Calculated properties

compound & space group & system & method & remark & result \\
\hline
Bi(SO₄)F & C2/m & - & HSE06 & - & optical permittivity ε_opt 3.05; refr. index 1.75; double refraction 0.046; R (below Eg) 0.074; optical polarizability 9.96 Å³ per formula unit \\
ordered Cs₂CdSn₀.₅Si₀.₅ & Amm2 & - & SCAN & doubtful: it includes the strain energy of another functional's geometry & enthalpy of formation -0.2 eV per atom \\
GdMgAsO & P4/nmm & - & MACE-MPA-0 (machine-learned potential) & - & enthalpy of formation -2.0 eV per atom \\
Na₃Ni(CO₃)(PO₄) (sodium nickel carbonophosphate) & P2₁/m & - & r2SCAN+U & without LO-TO splitting & highest optical phonon frequency at Γ 1551 1/cm \\
Ba₅Hf₂N₆ & P-1 & - & r2SCAN & - & ΔE(VB1–VB2) 0.01 eV \\
K₂TlTaO₄ & Fmm2 & - & r2SCAN shifted to the HSE06 gap & - & long-wavelength refractive index 1.81; optical permittivity ε_opt 3.26; refractive index n (λ = 589 nm) 1.85; optical anisotropy Δn in the long-wavelength limit 0.078; Δn at 589 nm 0.092; Abbe's number 24 \\
PtSnNb₂S₈ & Pm & free-standing 2D crystal, layer count 2 & r2SCAN+rVV10 & - & cleavage energy Ecl 0.4 J m-2 \\
ordered K₀.₅Li₀.₅O & P6₃/mmc & - & HSE06 & - & computed lowest direct bandgap 3.47 eV \\